Computed values

| Crystal | Space group | Case | Functional | Remark | Result |
|---|---|---|---|---|---|
| tetragonal IrNa₂KO₄ | #82 | - | HSE06 | - | calculated Eg (direct) 1.47 eV |
| tetragonal Ga₂CuHf | #123 | - | r²SCAN | - | calculated energy gap 0.0 eV |
| orthorhombic Zn₅Ir₆Zr | #65 | - | r²SCAN | - | optical dielectric constant (real part, 633 nm) 2.8; ε2 at 633 nm 16 |
| LaCuS2 | P21/c | F on S's site, site 4e at 0.09 0.73 0.5, in the growth that favours it most | r2SCAN with HSE06 band edges | further charges may be stable | formation energy E_f of the defect with charge +1 for a Fermi level at the top of the valence band 0.27 eV; formation energy E_f of the defect with charge 0 for a Fermi level at the top of the valence band 2.44 eV |